Calculated properties

When In₃NP₂ (Imm2, No. 44) is calculated with PBEsol+D3(BJ), the unit cell volume is 258.1 Å³ and the number of atoms in the cell is 12.